[r²SCAN with HSE06 band edges] Y4Zr3O12 (space group P-1), F-on-O substitution (F_O), Wyckoff 2i, at 0.31 0.07 0.94 in direct coordinates: zero-phonon line energy E_ZPL for capture of a hole by the defect with charge 0 = 4.97 eV, Franck–Condon relaxation energy on hole trapping by the 0 charge state = 1.01 eV, mean energy of the phonons coupled to hole capture by a centre of charge 0 = 64 meV, lower bound to the Huang-Rhys S factor for hole capture at a centre in charge state 0 = 15.7, crossing-point barrier for nonradiative multiphonon hole capture by the center in charge state 0 = 3.90 eV, Eem (radiative h⁺ capture, initial charge 0) = 3.97 eV
[HSE06] Si2SnGe (space group Cc), -1% uniaxial deformation along [001]: lowest q = 0 optical phonon frequency ν_opt (minus sign if imaginary) = 79.05 1/cm
[r²SCAN] Pd2IrO6 (space group Pnnm): elastic modulus c44 = 105 GPa, elastic modulus c55 = 75.2 GPa, elastic modulus c66 = 183 GPa
[HSE06] Fe4(PO4)3 (space group Cc): highest Fe on-site moment magnitude within atom-centered spheres = 4.02 Bohr magnetons
[r²SCAN+rVV10] P-3m1 PtSe2(0001) on P-1 Mg2V2O7(001) (remark: this method failed a lab check: work of separation): work of separation (WoS) = 0.28 J/m2
[r²SCAN] SrRh(BO3)2 (space group R-3): boron electric field gradient (Vzz) = 2.72 ×10²¹ V/m², asymmetry parameter of the electric field gradient at B = 0.00, absolute value of the nuclear quadrupole coupling constant of boron = 2.67 MHz, highest B NQR frequency = 1.34 MHz, oxygen electric field gradient (Vzz) = 8.54 ×10²¹ V/m², asymmetry parameter of the electric field gradient at O = 0.75
[r²SCAN shifted to the HSE06 gap] LiAgPuF6 (space group P-31c): photon energy at which the direct absorption coefficient reaches 1 μm⁻¹ = 3.11 eV, calculated onset energy in excess of the band gap Eg = 0.02 eV, photon energy at which the direct absorption coefficient reaches 10 μm⁻¹ = 3.31 eV, direct absorption coefficient at 589 nm = 0.00 per μm, photovoltaic efficiency limit of a 0.5 μm film from direct optical transitions = 3.3 %
[r²SCAN] MgZr2O5 (space group C2/m): average volume per atom = 12.6 Å^3/atom
[r²SCAN] PtIn6Si2O9 (space group Fm-3m), at 600 kelvin: upper cut-off frequency enclosing 50% of the integrated spectral thermal conductivity κ(ω) = 48 1/cm, upper cut-off frequency enclosing 90% of the integrated spectral thermal conductivity κ(ω) = 196 1/cm
[r²SCAN] Zn(OH)2 (zinc hydroxide) (space group P2_12_12_1), neutral O vacancy (V_O), under O-rich growth conditions, 4a site at x = 0.12, y = 0.62, z = 0.58: formation enthalpy = 3.66 eV
[PET-OMat-S (machine-learned potential)] HgZnCdSe3 (space group Cc), -2% uniaxial strain along [010]: energy difference ΔE with respect to the unstrained lattice = 1.761 meV/atom, tension-positive uniaxial stress = -1.021 GPa
[r²SCAN] Ti6O11(OH)2 (space group C2/m): average volume per atom = 12.1 Å^3/atom
[r²SCAN+rVV10] ScB3O6 (space group C2): G = 27 GPa, modulus of elasticity = 73 GPa
[SOGGA11] Hf5TiN6 (space group R32): near-Fermi-level density of states (DOS, window half-width ≈ 0.4 eV) = 0.275 states/eV per atom
[HSE06] YAg2Zn2 (space group I4/mmm), +1.2% isotropic strain within the (110) plane: average volume per atom = 20.1 Å^3/atom
[r²SCAN] La2IrSn2 (space group C2/m): interband part of Im ε(ω) at a photon energy of 0.5 eV = 45, interband part of Im ε(ω) at a photon energy of 0.75 eV = 37, interband part of Im ε(ω) at a photon energy of 1 eV = 27, interband part of Im ε(ω) at a photon energy of 1.25 eV = 22, interband part of Im ε(ω) at a photon energy of 1.5 eV = 19, interband part of Im ε(ω) at a photon energy of 2 eV = 14
[r²SCAN] Mo2GaC MAX phase: frequency of the highest phonon mode = 647 1/cm, DOS-weighted average phonon frequency ωav = 272 1/cm, Debye temperature from the mean lattice vibrational frequency = 521 K, largest phonon band gap = 240 1/cm, E_ZPE = 50.5 meV/atom, cV(298 K) = 0.307 J/g·K
[r²SCAN] W2Al5 (space group P4/mbm): σ_abs/V for a small spherical nanoparticle in water at λ = 400–700 nm = 15 μm²/μm³, σ_abs/V for a small spherical nanoparticle in water at λ = 700–1350 nm = 4.9 μm²/μm³
[r²SCAN] Ti6CoTe2 (space group P-62m): ε′(633 nm) = 0.10, imaginary part of the dielectric constant at a wavelength of 633 nm = 21
[r²SCAN] SrIn2(P2O7)2 (space group C2/c): energy offset between the first and second valence bands = 0.00 eV
[r²SCAN] Sc4CON2(001) (space group I4/mmm), terminated by Sc2CO over Sc2N2: E_vac − EF = 3.44 eV
[GGA-PBEsol] barium monoferrite (BaFe2S4) (space group I4/m): lowest q = 0 optical phonon frequency ν_opt (minus sign if imaginary) = 48.28 1/cm
[r²SCAN with spin–orbit coupling] C12H5Cl2N5O7 (space group P-1): VB spin splitting = 0.00 meV, spin-splitting parameter α of the valence band = 0.00 eV Å, conduction-band spin splitting = 0.00 meV, conduction band spin splitting parameter αc = 0.00 eV Å
[r²SCAN] YAlF6 (space group Fm-3m): G = 44 GPa, modulus of elasticity = 115 GPa